Calculated properties

At the r2SCAN+rVV10 level, Mo3Te2Se4 (space group P-6m2) shows an electron effective mass in the ab plane of 0.50 m₀.

At the r2SCAN level, InAgSe2 (space group R-3m) shows a mean αL (100 K) of 20.0 10⁻⁶/K, a mean αL (200 K) of 22.0 10⁻⁶/K, a mean αL (300 K) of 23.0 10⁻⁶/K, a mean αL (400 K) of 23.0 10⁻⁶/K and a mean αL (500 K) of 23.0 10⁻⁶/K. As measured, InAgSe2 (chalcopyrite, I-42d) has a linear thermal expansion coefficient of -0.5 10⁻⁶/K (301 K, average over axes, X-ray powder diffraction).

According to PET-MAD-S 1.6 (machine-learned potential), InAl5P3Bi3 (space group P3m1) has a volume per atom of 27 Å3/atom.

At the r2SCAN+rVV10 level, KLiPuSe3 (space group Cmcm) shows an effective hole mass along the crystallographic c axis of 1.0 m₀ and an a-axis hole effective mass of 1.2 m₀.

According to r2SCAN+rVV10, R-3m Sb2Te3(0001) on Pbam Ca2SnO4(010) has an ideal work of separation of 0.46 J/m^2, a shortest nearest-neighbour distance across the interface of 2.16 Å and an interfacial dipole shift of 1.04 eV.

At the r2SCAN+rVV10 shifted to the HSE06 gap level, PuRbCl6 (space group P-31c) shows a zero-frequency electronic refractive index of 1.86, an electronic contribution to the dielectric constant of 3.45, a refractive index at a wavelength of 589 nm of 1.97, an optical anisotropy Δn in the long-wavelength limit of 0.020, an optical anisotropy Δn (589 nm) of 0.028 and a lowest photon energy with direct absorption coefficient α_dir ≥ 1 μm⁻¹ of 2.70 eV.

At the r2SCAN shifted to the HSE06 gap level, PtCdF6 (space group P-31c) shows a lowest photon energy with direct absorption coefficient α_dir ≥ 1 μm⁻¹ of 4.66 eV, a calculated onset energy in excess of the band gap Eg of 0.24 eV, a lowest photon energy with direct absorption coefficient α_dir ≥ 10 μm⁻¹ of 4.91 eV, an absorption coefficient at 589 nm from direct transitions of 0.00 per μm and an ideal solar cell efficiency η (thickness L = 0.5 μm, direct absorption) of 0.0 %.

According to HSE06, Ti11La24GeO60 (space group Pm) has a calculated energy band gap of 5.1 eV.

At the r2SCAN level, In2LiAsO6 (space group R3) shows a density-of-states mass of conduction electrons of 0.29 m₀, a Nc at room temperature of 3.9e+18 per cm³, an energy separation to the next conduction band of 3.42 eV, a valence-band hole effective mass of 4.1 m₀, a hole density-of-states effective mass of 15 m₀ and an effective valence band density of states (300 K) of 1.5e+21 per cm³.

At the HSE06 + spin-orbit coupling level, holes in Ca2SrTe3 (space group P-3m1) shows a thermoelectric power at 600 K and a carrier density of 1e+18 cm⁻³ of 539 μV/K, a thermoelectric power at 600 K and a carrier density of 1e+19 cm⁻³ of 343 μV/K and a thermoelectric power at 600 K and a carrier density of 1e+20 cm⁻³ of 161 μV/K.

At the r2SCAN level, AgBa8 (space group I4/mmm) (remark: metallic, and in good metals electrons carry most of the heat) shows a Pugh's ratio B/G of 1.66, a longitudinal speed of sound of 2.05 km/s, a speed of sound (transverse waves) of 1.18 km/s, an average speed of sound of 1.31 km/s, a θD of 102 K and a minimum phonon thermal conductivity of 0.17 W m-1 K-1.

According to r2SCAN+D3(BJ), Na2SrOsO6 (space group Fm-3m) has a formation enthalpy of -1.7 eV atom⁻¹.

According to r2SCAN+D3(BJ), Sc2OS2 (space group Cmc2_1) has a lowest zone-centre optic mode frequency (negative when imaginary) of 135.1 1/cm.

According to r2SCAN, Ga4Rh5Mn (space group P4/mmm) has a density of states at the Fermi energy of 0.19 per eV per atom.

According to r2SCAN+rVV10, NaMgBr3 (space group P-6c2) has an energy above the ground-state hull of 60 meV atom⁻¹, a cohesive energy of the solid of 3.16 eV atom⁻¹ and a density of 3.55 g/cc.

According to HISS, Pt (space group Fm-3m) (+2% uniaxial strain along [001]) has an electronic density of states near the Fermi level (within about 0.2 eV) of 1.279 states/eV per atom, an average electron speed at the Fermi level of 5.359 10⁵ m/s, an E(ε) − E(0) of -0.583 meV atom⁻¹ and an axial stress under uniaxial loading (tensile positive) of 0.895 GPa.

According to r2SCAN with HSE06 band edges, a Ga-on-S antisite in chalcopyrite GaCuS2 (growth conditions giving the lowest defect formation energy) has a defect formation enthalpy with the Fermi energy at midgap of 2.30 eV.

At the r2SCAN+rVV10 level, PaBeBa2S5 (space group P2_1) shows an effective mass of electrons of 0.77 m₀.

At the r2SCAN+U+rVV10 level, VIn2LiCl5 (space group Cmc2_1) shows an energy above the ground-state hull of 41 meV atom⁻¹ and a density of 3.46 g/cc.

At the HSE06 level, AgNaY2Sr2Se6 (space group Amm2) (remark: without LO-TO splitting) shows a highest-frequency Γ mode without LO–TO splitting of 280 1/cm.

At the r2SCAN level, ZnPt3Ba3 (space group C2/m) shows a Bader volume averaged over Ba sites of 26.9 Å³, a Bader volume averaged over Pt sites of 31.3 Å³ and a Bader volume averaged over Zn sites of 16.2 Å³.

According to r2SCAN with HSE06 band edges, interstitial H in NdMoO4Br (space group P-1) (in the growth that favours it most) has a ΔEf(q = +1) with the Fermi energy at the VBM of -0.64 eV, a ΔEf(q = 0) with the Fermi energy at the VBM of 1.38 eV and a ΔEf(q = -1) with the Fermi energy at the VBM of 4.22 eV.

At the r2SCAN level, Ba5In (space group P4/mmm) shows a formation enthalpy of -0.2 eV atom⁻¹.

According to r2SCAN+rVV10, MoSi2N4 on Bi2Te2Se has a binding energy Eb of 16.02 meV Å⁻², an interlayer distance d of 3.523 Å and a dipole-induced potential step at the interface of -0.152 eV.

At the r2SCAN level, Cu3Se2S (space group Cc) shows a maximum ρλ over the transport axes of 10.4 ×10⁻¹⁶ Ω m².

At the r2SCAN+U level, V and W on each other's sites in V2WO6 (space group P42/mnm) (charge: 0) shows a formation energy of a close antisite pair of 0.85 eV.

At the r2SCAN level, Na4MnSn3S8 (space group R-3m) shows a net magnetization of 0.0 μ_B/atom.

At the r2SCAN with HSE06 band edges level, substitutional O on the P site in BaSi2P2 (space group P4_2mc) (growth conditions giving the lowest defect formation energy) shows a defect formation enthalpy with the Fermi energy at midgap of 1.63 eV.

At the r2SCAN level, CaC2 (space group I4/mmm) shows a formation enthalpy of -0.1 eV atom⁻¹. In the lab, it shows a formation enthalpy of -62.7 kJ/mol (298 K).

According to r2SCAN + spin-orbit coupling, Pd2GeO6 (space group C2/m) has a Seebeck coefficient at zero doping and 900 K with 1/τ(E) ∝ DOS(E) of -809 μV/K.

At the r2SCAN with HSE06 band edges level, Tb on Ag's site in Ag2MgGeS4 (space group I-4) (site 2c at 0 0.5 0.25, in the growth that favours it most) shows a ΔEf(q = +2) with the Fermi energy at the VBM of -0.23 eV and a ΔEf(q = 0) with the Fermi energy at the VBM of 3.04 eV.

At the r2SCAN level, CrYAs3 (space group Pmc2_1) shows a net magnetization of 0.0 μ_B/atom.